DFT results

formula, space group, functional, remark, result
Tl2BaMoBr8, P2/m, r2SCAN+U+rVV10, -, unit cell volume (12 atoms) 406.6 Å³; volume per atom 33.88 Å³
ZrMoSi4, Cmme, GGA-PBE, -, unit cell volume 363.3 Å³; number of atoms in the cell 24
In7GaP5Sb3, #160, MACE-MPA-0+D3(BJ) (machine-learned potential), -, unit cell volume (hexagonal axes) 1356 Å³; number of formula units Z 3
CuSn3As5, P21/m, r2SCAN+rVV10, -, unit cell volume (36 atoms) 801.0 Å³; volume per atom 22.25 Å³
CaMn2Si4O12, #5, GGA-PBEsol, -, unit cell volume (Z = 2) 424.1 Å³
hcp Fe, P63/mmc, r2SCAN+rVV10, -, unit cell volume (2 atoms) 19.56 Å³
La6BiAsO12, #148, r2SCAN+D3(BJ)-ATM, -, "unit cell volume (hexagonal axes, 60 atoms) 1033 Å³"
CaWSe2O2, #80, r²SCAN, -, unit cell volume (24 atoms) 482.0 Å³
Zn2P2S6 (zinc hexathiohypodiphosphate), #12, r2SCAN+rVV10, -, unit cell volume 395.8 Å³; number of formula units Z 2
Ti5In3, #65, r²SCAN, -, unit cell volume 297.3 Å³; number of atoms in the cell 16
BeSiSb2, #43, GGA-PBEsol, -, unit cell volume (Z = 8) 776.7 Å³
CaNi2As2O8, R-3, PBE+U, -, unit cell volume (hexagonal axes) 467.6 Å³; number of formula units Z 3
BaCaPb4, Pnma, PET-MAD-S 1.6 (machine-learned potential), -, unit cell volume 810.7 Å³; number of atoms in the cell 24
In2AlAsSb2, #119, PET-MAD-S 1.6 (machine-learned potential), -, unit cell volume (Z = 2) 370.7 Å³
NH4ClO2, #113, r2SCAN+D4, -, unit cell volume (Z = 2) 145.1 Å³
HfAuN, #139, MACE-MPA-0 (machine-learned potential), -, unit cell volume 193.7 Å³; number of formula units Z 4
B2 RuGa, Pm-3m, GGA-PBEsol, -, unit cell volume (2 atoms) 26.75 Å³
Rh6PbSbAs3, P-6m2, r²SCAN, -, unit cell volume (11 atoms) 180.0 Å³; volume per atom 16.36 Å³
In2SnO4, #147, r2SCAN+rVV10, -, unit cell volume (42 atoms) 599.3 Å³
ZnBeO2, #26, r2SCAN+rVV10, -, unit cell volume 72.00 Å³; number of atoms in the cell 8; volume per atom 9.000 Å³
Ba3Sc2O7, #139, MACE-MPA-0 (machine-learned potential), -, unit cell volume 387.1 Å³; number of atoms in the cell 24
In3GaSb4, #8, r²SCAN, -, unit cell volume (16 atoms) 537.6 Å³
FeBe3, P4/mmm, GGA-PBEsol, not the ground state, unit cell volume (4 atoms) 32.97 Å³; volume per atom 8.242 Å³
FeAlGe, #107, SevenNet-0 (machine-learned potential), -, unit cell volume (Z = 2) 78.13 Å³